Calculated properties

| Crystal | Space group | System | Theory | Remark | Result |
|---|---|---|---|---|---|
| GaAsSe | Pm, #6 | - | r²SCAN, harmonic | - | r2SCAN frequency of the lowest optical mode at Γ (negative values denote imaginary frequencies) 66 cm⁻¹; highest Γ-point phonon frequency without LO-TO splitting (r2SCAN) 287 cm⁻¹; DFT (r2SCAN) frequency of the lowest-lying period-doubling lattice mode (imaginary taken as negative) 23 cm⁻¹; max. imag. phonon freq. (r2SCAN, listed as negative, 0 if none) 0 cm⁻¹; phonon cutoff frequency from r2SCAN 296 cm⁻¹; avg. phonon freq. (DFT, r2SCAN) 160 cm⁻¹ |
| MgN2 | R-3m | - | r²SCAN, harmonic | - | r2SCAN frequency of the lowest optical mode at Γ (negative values denote imaginary frequencies) 330 cm⁻¹; highest Γ-point phonon frequency without LO-TO splitting (r2SCAN) 1644 cm⁻¹; DFT (r2SCAN) frequency of the lowest-lying period-doubling lattice mode (imaginary taken as negative) 122 cm⁻¹; max. imag. phonon freq. (r2SCAN, listed as negative, 0 if none) 0 cm⁻¹; phonon cutoff frequency from r2SCAN 1644 cm⁻¹; avg. phonon freq. (DFT, r2SCAN) 450 cm⁻¹ |
| MoSi | P213 | - | r²SCAN, harmonic | - | r2SCAN frequency of the lowest optical mode at Γ (negative values denote imaginary frequencies) 124 cm⁻¹; highest Γ-point phonon frequency without LO-TO splitting (r2SCAN) 437 cm⁻¹; DFT (r2SCAN) frequency of the lowest-lying period-doubling lattice mode (imaginary taken as negative) 66 cm⁻¹; max. imag. phonon freq. (r2SCAN, listed as negative, 0 if none) 0 cm⁻¹; phonon cutoff frequency from r2SCAN 437 cm⁻¹; avg. phonon freq. (DFT, r2SCAN) 244 cm⁻¹ |
| Li3UN3 | I4mm, #107 | - | r²SCAN, harmonic | - | r2SCAN frequency of the lowest optical mode at Γ (negative values denote imaginary frequencies) 71 cm⁻¹; highest Γ-point phonon frequency without LO-TO splitting (r2SCAN) 749 cm⁻¹; DFT (r2SCAN) frequency of the lowest-lying period-doubling lattice mode (imaginary taken as negative) -237 cm⁻¹; max. imag. phonon freq. (r2SCAN, listed as negative, 0 if none) -237 cm⁻¹; phonon cutoff frequency from r2SCAN 842 cm⁻¹ |
| Cd2Ge2As3N | C2, #5 | - | r²SCAN, harmonic | - | r2SCAN frequency of the lowest optical mode at Γ (negative values denote imaginary frequencies) 52 cm⁻¹; highest Γ-point phonon frequency without LO-TO splitting (r2SCAN) 618 cm⁻¹; DFT (r2SCAN) frequency of the lowest-lying period-doubling lattice mode (imaginary taken as negative) 36 cm⁻¹; max. imag. phonon freq. (r2SCAN, listed as negative, 0 if none) 0 cm⁻¹; phonon cutoff frequency from r2SCAN 642 cm⁻¹; avg. phonon freq. (DFT, r2SCAN) 200 cm⁻¹ |
| Na4Li7Cu3SnTe9 | C2221, #20 | - | r²SCAN, harmonic | - | r2SCAN frequency of the lowest optical mode at Γ (negative values denote imaginary frequencies) 17 cm⁻¹; highest Γ-point phonon frequency without LO-TO splitting (r2SCAN) 385 cm⁻¹; DFT (r2SCAN) frequency of the lowest-lying period-doubling lattice mode (imaginary taken as negative) 9 cm⁻¹; max. imag. phonon freq. (r2SCAN, listed as negative, 0 if none) 0 cm⁻¹; phonon cutoff frequency from r2SCAN 385 cm⁻¹; avg. phonon freq. (DFT, r2SCAN) 159 cm⁻¹ |
| thortveitite-type In2Ge2O7 | C2/m | - | r²SCAN, harmonic | - | r2SCAN frequency of the lowest optical mode at Γ (negative values denote imaginary frequencies) -9 cm⁻¹; highest Γ-point phonon frequency without LO-TO splitting (r2SCAN) 1020 cm⁻¹; DFT (r2SCAN) frequency of the lowest-lying period-doubling lattice mode (imaginary taken as negative) -48 cm⁻¹; max. imag. phonon freq. (r2SCAN, listed as negative, 0 if none) -48 cm⁻¹; phonon cutoff frequency from r2SCAN 1061 cm⁻¹ |
| (NF3)(CF4) | R3m, #160 | - | r²SCAN+rVV10, harmonic | relaxed again to a c axis 13% shorter than its try's | r2SCAN frequency of the lowest optical mode at Γ (negative values denote imaginary frequencies) 36 cm⁻¹; highest Γ-point phonon frequency without LO-TO splitting (r2SCAN) 1237 cm⁻¹; DFT (r2SCAN) frequency of the lowest-lying period-doubling lattice mode (imaginary taken as negative) 18 cm⁻¹; max. imag. phonon freq. (r2SCAN, listed as negative, 0 if none) 0 cm⁻¹; phonon cutoff frequency from r2SCAN 1295 cm⁻¹; avg. phonon freq. (DFT, r2SCAN) 460 cm⁻¹ |
| TiV2C2 | R-3m, #166 | element: C | r²SCAN, harmonic | - | r2SCAN frequency of the lowest optical mode at Γ (negative values denote imaginary frequencies) 158 cm⁻¹; highest Γ-point phonon frequency without LO-TO splitting (r2SCAN) 673 cm⁻¹; DFT (r2SCAN) frequency of the lowest-lying period-doubling lattice mode (imaginary taken as negative) 78 cm⁻¹; max. imag. phonon freq. (r2SCAN, listed as negative, 0 if none) 0 cm⁻¹; phonon cutoff frequency from r2SCAN 727 cm⁻¹; avg. phonon freq. (DFT, r2SCAN) 428 cm⁻¹ |